DFT results

r2SCAN run on monoclinic Ca₃MoO₆ [#14] finished: mass per unit volume = 4.06 g/cm³, ΔE vs. competing phases = 8 meV atom⁻¹, cohesive energy of the solid = 5.83 eV/atom
r2SCAN+rVV10 run on hexagonal KMo₃S₃ [#176] finished: mass per unit volume = 4.85 g/cm³, ΔE vs. competing phases = -81 meV atom⁻¹, cohesive energy of the solid = 4.96 eV/atom
r2SCAN run on cubic Sc₂NS [#227] finished: mass per unit volume = 3.94 g/cm³, ΔE vs. competing phases = 49 meV atom⁻¹, cohesive energy of the solid = 6.04 eV/atom
r2SCAN+rVV10 run on orthorhombic RhTe₅ [#65] (remark: elastically unstable) finished: mass per unit volume = 7.08 g/cm³
r2SCAN+rVV10 run on monoclinic SiSeS [#12] finished: mass per unit volume = 2.93 g/cm³ [measured: SiSeS (phase not stated): density 2.63 g/cm³ (orthorhombic, shock-synthesised)]
r2SCAN+U run on triclinic Cr₇IrTa₈O₃₂ [#2] finished: mass per unit volume = 8.07 g/cm³, ΔE vs. competing phases = 36 meV atom⁻¹
r2SCAN run on monoclinic Y₂WN₄ [#14] finished: mass per unit volume = 7.02 g/cm³, ΔE vs. competing phases = -8 meV atom⁻¹, cohesive energy of the solid = 6.49 eV/atom
r2SCAN run on triclinic Mg₃Zn₃S₂Se₂Te₂ [#1] finished: mass per unit volume = 4.088 g/cm³, average nearest-neighbor distance = 2.453 angstrom, lattice parameter a = 7.143 angstrom, unit-cell parameter b = 7.143 angstrom, unit cell dimension c = 7.236 angstrom, average bond length from Zn to its 4 closest atoms = 2.484 angstrom
r2SCAN run on rhombohedral Ca₃GeN₃ [#148] finished: mass per unit volume = 3.45 g/cm³, ΔE vs. competing phases = -3 meV atom⁻¹, cohesive energy of the solid = 4.49 eV/atom
r2SCAN run on triclinic Cs₃CaEu₄Mo₈O₃₂ [#1] finished: mass per unit volume = 4.93 g/cm³, ΔE vs. competing phases = 11 meV atom⁻¹, cohesive energy of the solid = 5.65 eV/atom, Fermi-level density of states = 0.33 per eV per atom
r2SCAN+rVV10 run on Ca2HfSnN4 [C2/m] finished: mass per unit volume = 6.93 g/cm³, ΔE vs. competing phases = 46 meV atom⁻¹, cohesive energy of the solid = 5.47 eV/atom
r2SCAN+rVV10 run on melt-quenched amorphous Ta₀.₈₆Ge₀.₁₄O₂.₄₃ (remark: a learned potential made the glass) finished: mass density ρ_m = 6.909 g/cm³, Young's modulus E = 82.872 GPa, mean number of nearest neighbours around a cation = 5.328, average distance between bonded atoms = 1.924 angstrom, energy of formation = -2.857 eV/atom
r2SCAN+rVV10 run on orthorhombic Rb₂Pd₃S₄ [#70] finished: mass per unit volume = 4.75 g/cm³, ΔE vs. competing phases = -48 meV atom⁻¹, cohesive energy of the solid = 3.89 eV/atom
r2SCAN run on Tb7MnBr12 [R-3] finished: mass per unit volume = 5.51 g/cm³, ΔE vs. competing phases = 10 meV atom⁻¹
r2SCAN run on fcc strontium finished: mass per unit volume = 2.54 g/cm³ [measured: density 2.58 g/cm³ (fcc, 298 K, marked uncertain)]
r2SCAN+U run on tetragonal Cu₂ZnO₃ [#119] finished: mass per unit volume = 5.97 g/cm³, ΔE vs. competing phases = 37 meV atom⁻¹